Calculated properties

Compound, Space group, System, Functional, Result, expt.
SmCo2P2, I4/mmm, -, "PBEsol, harmonic", "ratio of upper to lower edge frequency of the lowest phonon band gap (PBEsol, 1 if no gap) 1.33; phonon zero-point energy (ZPE) with the PBEsol functional 44.6 meV per atom; phonon entropy at 298 K calculated with the PBEsol functional 126.5 J/(mol K)", -
KCuZn2S3, P42/mmc, element: K, "PBEsol, harmonic", "ratio of upper to lower edge frequency of the lowest phonon band gap (PBEsol, 1 if no gap) 1; phonon zero-point energy (ZPE) with the PBEsol functional 31.7 meV per atom; phonon entropy at 298 K calculated with the PBEsol functional 255.5 J/(mol K); K-projected mean phonon frequency from PBEsol 59 1/cm; mean force constant of K (PBEsol) 9 N/m", -
HfZr, P-6m2, -, "PBEsol, harmonic", "ratio of upper to lower edge frequency of the lowest phonon band gap (PBEsol, 1 if no gap) 1; phonon zero-point energy (ZPE) with the PBEsol functional 22.6 meV per atom; phonon entropy at 298 K calculated with the PBEsol functional 80.6 J/(mol K)", -
rocksalt thorium monosulphide (ThS), -, element: Th, "PBEsol, harmonic", "ratio of upper to lower edge frequency of the lowest phonon band gap (PBEsol, 1 if no gap) 2.58; phonon zero-point energy (ZPE) with the PBEsol functional 36.0 meV per atom; phonon entropy at 298 K calculated with the PBEsol functional 65.8 J/(mol K); Th-projected mean phonon frequency from PBEsol 97 1/cm; mean force constant of Th (PBEsol) 163 N/m; DFT-PBEsol per-axis ⟨u²⟩^(1/2) of Th at T = 0 K 0.0296 Å", "standard entropy 16.68 cal/(mol K) (single crystal, 298 K)"